Computed values

According to GGA-PBEsol, BaSb2 (P21/m, No. 11) has a volume per atom of 33.7 A^3/atom.

According to r²SCAN, Sr2AlSn3 (R3m, No. 160) has a volume per atom of 32.4 A^3/atom.

According to Boltzmann equation in r2SCAN, Cu2CdGeTe3S (Cm, No. 8) has a proportion of κL due to wave-like phonon tunnelling at 300 K (Boltzmann equation, r2SCAN) of 1.75 %, a ratio of κL in the most conductive direction to that in the least conductive at 300 K (Boltzmann transport, r²SCAN) of 1.26, a minimum over directions of the lattice thermal conductivity κl at 300 K from r2SCAN Boltzmann transport of 3.34 W/mK, a mean relative phonon linewidth at 300 K (BTE, r2SCAN) of 2.03 % and a r²SCAN-calculated mean κph at 300 K of 3.82 W/mK.

According to r2SCAN+rVV10, La2FeS4 (P2/c, No. 13) has a density ρ of 4.53 g/cm³, an energy above the convex hull of competing phases of 74 meV atom⁻¹ and an atomisation energy per atom of 5.56 eV atom⁻¹. Experimentally, La2FeS4 (monoclinic superstructure) has a density of 4.98 g/cm³ (X-ray density, X-ray diffraction).